Computed values

[HSE06 + SOC] half-Heusler LiInSn: electrical conductivity per relaxation time σ/τ of the undoped material at 300 K = 18 ×10¹⁸ per Ω m s, electrical conductivity per relaxation time σ/τ of the undoped material at 600 K = 22 ×10¹⁸ per Ω m s, electrical conductivity per relaxation time σ/τ of the undoped material at 900 K = 29 ×10¹⁸ per Ω m s